DFT results

[r2SCAN+U] CrCu2GaO4 [P-3m1], (01-11) surface plane, half a plane of Cr termination above O: empty surface states below conduction bottom = 0.61 eV, tensile surface stress averaged over directions = 0.7 N/m
[r²SCAN] P2S6Ti [Fdd2], (100) surface plane, half a plane of S termination above S, P, half a plane of S and Ti: empty surface states below conduction bottom = 0.12 eV, tensile surface stress averaged over directions = 0.2 N/m
[r2SCAN+rVV10] C8H9CoNO6 [P-1], (100) surface plane, H (out of CH) termination above O, H, H, O, H, HN, O, CoH, C (out of CH) and HO: empty surface states below conduction bottom = 0.13 eV, tensile surface stress averaged over directions = 0.0 N/m
[r²SCAN] LaO6RhSr3 [R-3c], (11-20) surface plane, 2 Sr termination above 2 O: empty surface states below conduction bottom = 0.24 eV, tensile surface stress averaged over directions = 0.4 N/m
[r²SCAN] BClN2Sr2 [Pnma], (201) surface plane, Cl termination above Sr: empty surface states below conduction bottom = 1.06 eV, tensile surface stress averaged over directions = 0.5 N/m
[r²SCAN] Ca4O6Pt [R-3c], (11-20) surface plane, Ca2O2 termination above Ca: empty surface states below conduction bottom = 0.12 eV, tensile surface stress averaged over directions = 0.5 N/m